Q: What does DFT-r2SCAN give for K2O3S [P-3m1, trigonal]?
A: The vibrational frequency with the highest IR intensity is 950 cm⁻¹, the highest infrared intensity among the vibrational modes is 1450 km/mol, the sum of infrared (IR) band intensities is 2169 km/mol and the highest LO frequency of the IR-active modes is 1024 cm⁻¹.

Task: estimate the r2SCAN+rVV10 and r2SCAN result for PtS8Sn3 [R-3m, rhombohedral].
Answer: vibrational frequency with the highest IR intensity 237 cm⁻¹, highest infrared intensity among the vibrational modes 2025 km/mol, sum of infrared (IR) band intensities 3442 km/mol and highest LO frequency of the IR-active modes 343 cm⁻¹

Q: What does r2SCAN+rVV10 and r2SCAN give for S2Sb [C2/m, monoclinic]?
A: The vibrational frequency with the highest IR intensity is 45 cm⁻¹, the highest infrared intensity among the vibrational modes is 941 km/mol, the sum of infrared (IR) band intensities is 1718 km/mol and the highest LO frequency of the IR-active modes is 343 cm⁻¹.

Q: What does r2SCAN+U and HSE06 give for F6InVZn [C2, monoclinic]?
A: The vibrational frequency with the highest IR intensity is 501 cm⁻¹, the highest infrared intensity among the vibrational modes is 507 km/mol, the sum of infrared (IR) band intensities is 2683 km/mol and the highest LO frequency of the IR-active modes is 581 cm⁻¹.